Simulation summary

| formula | symmetry | observed | theory | result |
|---|---|---|---|---|
| dititanium nitride (Ti2N) | R-3m | Ti2N (P42/mnm): density 4.91 g/cm³ (X-ray density) | r2SCAN | E_hull 77 meV/atom; cohesive energy 6.10 eV/atom; density of states at the Fermi level 0.41 per eV per atom; γ_bare 2.88 mJ/(mol K²); theoretical density 4.87 g/cm3 |
| InGa9Al2 | P4/mmm | - | r2SCAN | E_hull 131 meV/atom; cohesive energy 2.80 eV/atom; density of states at the Fermi level 0.33 per eV per atom; γ_bare 9.4 mJ/(mol K²); theoretical density 6.04 g/cm3 |
| DyCrTeO6 | P-31c | - | r2SCAN+U | phonon contribution to the entropy (T = 50 K) 9.9 J/(mol K); phonon contribution to the entropy (T = 100 K) 36.9 J/(mol K); phonon contribution to the entropy (T = 200 K) 99.0 J/(mol K); phonon contribution to the entropy (T = 298 K) 156.6 J/(mol K); phonon contribution to the entropy (T = 600 K) 287.1 J/(mol K); phonon contribution to the entropy (T = 1000 K) 395.1 J/(mol K) |
| orthorhombic CsCaI3 | Pnma | - | r2SCAN+rVV10 | CV at 50 K 84.5 J/(mol K); CV at 100 K 109.0 J/(mol K); CV at 200 K 120.0 J/(mol K); CV at 298 K 122.5 J/(mol K); CV at 600 K 124.0 J/(mol K); CV at 1000 K 124.5 J/(mol K) |
| Ag3Au6Zn | P21/m | - | r2SCAN | E_hull 7 meV/atom; cohesive energy 3.16 eV/atom; density of states at the Fermi level 0.28 per eV per atom; γ_bare 6.7 mJ/(mol K²); theoretical density 15.25 g/cm3; spin-orbit-corrected formation energy per atom -0.101 eV/atom |
| CuP | Cmcm | - | r2SCAN | E_hull 116 meV/atom; cohesive energy 3.67 eV/atom; density of states at the Fermi level 0.29 per eV per atom; γ_bare 1.36 mJ/(mol K²); theoretical density 5.34 g/cm3 |
| Ti4CP2N | P-3m1 | - | r2SCAN | E_hull 60 meV/atom; cohesive energy 6.09 eV/atom; density of states at the Fermi level 0.43 per eV per atom; γ_bare 8.16 mJ/(mol K²); theoretical density 4.69 g/cm3 |
| Ba2AuZn | P4/mmm | - | r2SCAN | E_hull 50 meV/atom; cohesive energy 2.69 eV/atom; density of states at the Fermi level 1.10 per eV per atom; γ_bare 10.36 mJ/(mol K²); theoretical density 6.80 g/cm3; spin-orbit-corrected formation energy per atom -0.442 eV/atom |
| Zr2PdAs3 | P-4m2 | - | PBEsol+DMFT | Sommerfeld constant 6.768 mJ/(mol K²) |
| KAl(BH4)4 | Fddd | - | r2SCAN | phonon contribution to the entropy (T = 50 K) 29 J/(mol K); phonon contribution to the entropy (T = 100 K) 77 J/(mol K); phonon contribution to the entropy (T = 200 K) 167 J/(mol K); phonon contribution to the entropy (T = 298 K) 244 J/(mol K); phonon contribution to the entropy (T = 600 K) 436 J/(mol K); phonon contribution to the entropy (T = 1000 K) 629 J/(mol K) |
| Sm3Cu4Ge4 | Immm | - | r2SCAN | E_hull 0.0 meV/atom; density of states at the Fermi level 0.20 per eV per atom; γ_bare 5.3 mJ/(mol K²); theoretical density 8.27 g/cm3 |
| Y5Mo2O12 | C2/m | - | PBEsol+DMFT at 600 K | relative DMFT spectral weight of the magnetic ions at the poorer gap edge (taken as 0 for no gap or a gap set by a wide band) 0.00 %; electronic heat capacity coefficient by DMFT 48 mJ/(mol K²) |
| Ta2WMn | Pmma | - | PBEsol+DMFT | Sommerfeld constant 5.636 mJ/(mol K²) |
| Sc2SbTe | P4/mmm | - | PET-OMAD-S (machine-learned potential) | absolute entropy at 298.15 K 142.92 J/(mol K) |
| MnAuHg | I4mm | - | r2SCAN, harmonic | first phonon band gap edge ratio from r2SCAN (upper/lower, 1 when there is no gap) 1.14; zero-point energy EZP from r2SCAN phonons 18.2 meV/atom; vibrational entropy S_vib at 298 K (r2SCAN) 142.2 J/(mol K) |
| Zr2V4Fe3C3 | C2/c | - | r2SCAN | E_hull 48 meV/atom; cohesive energy 6.06 eV/atom; density of states at the Fermi level 0.59 per eV per atom; γ_bare 16.6 mJ/(mol K²); theoretical density 6.60 g/cm3 |